Simulation summary

Task: estimate the r2SCAN+rVV10 result for monoclinic dilithium naphthalenedicarboxylate (C12H6Li2O4) [P2_1/c].
Answer: mean Bader charge (Li) 0.91 e, mean Bader charge (H) 0.08 e, mean Bader charge (C) 0.26 e and mean Bader charge (O) -1.35 e

Task: estimate the r2SCAN+U result for h-indium manganite [P6_3cm].
Answer: mean Bader charge (Mn) 1.80 e, mean Bader charge (In) 2.00 e and mean Bader charge (O) -1.27 e

Q: What does DFT-r2SCAN give for Ti2V4Ga3N3 [C2/c]?
A: The mean Bader charge (Ti) is 1.52 e, the mean Bader charge (V) is 1.18 e, the mean Bader charge (Ga) is -0.80 e and the mean Bader charge (N) is -1.79 e.

Q: What does DFT-r2SCAN give for monoclinic BiTeO4 [Cc]?
A: The mean Bader charge (Bi) is 2.06 e, the mean Bader charge (Te) is 2.92 e and the mean Bader charge (O) is -1.24 e.

Task: estimate the r2SCAN+rVV10 result for orthorhombic K2MnSe2 [Ibam].
Answer: mean Bader charge (K) 0.80 e, mean Bader charge (Mn) 1.01 e and mean Bader charge (Se) -1.30 e

Task: estimate the DFT-r2SCAN result for CaRh4Sn6 [I-42m].
Answer: mean Bader charge (Ca) 1.42 e, mean Bader charge (Rh) -0.91 e and mean Bader charge (Sn) 0.37 e

Q: What does DFT-r2SCAN give for monoclinic Ba2P6O17 [P2_1]?
A: The mean Bader charge (Ba) is 1.74 e, the mean Bader charge (P) is 3.87 e and the mean Bader charge (O) is -1.57 e.

Q: What does DFT-r2SCAN give for orthorhombic Y4CS3 [Cmmm]?
A: The mean Bader charge (Y) is 1.79 e, the mean Bader charge (C) is -2.38 e and the mean Bader charge (S) is -1.60 e.

Q: What does r2SCAN+U give for Ce6PuO12 [R-3]?
A: The mean Bader charge (Ce) is 2.25 e, the mean Bader charge (Pu) is 2.42 e and the mean Bader charge (O) is -1.32 e.

Task: estimate the DFT-r2SCAN result for NiCuSb2 [P-3m1].
Answer: mean Bader charge (Ni) -0.25 e, mean Bader charge (Cu) 0.03 e and mean Bader charge (Sb) 0.11 e

Task: estimate the DFT-r2SCAN result for orthorhombic Hf2ZrGe [Cmcm].
Answer: mean Bader charge (Hf) 0.52 e, mean Bader charge (Zr) 0.95 e and mean Bader charge (Ge) -2.00 e

Q: What does DFT-r2SCAN give for tetragonal ScPd5Zn2 [I4/mmm]?
A: The mean Bader charge (Sc) is 1.68 e, the mean Bader charge (Pd) is -0.52 e and the mean Bader charge (Zn) is 0.47 e.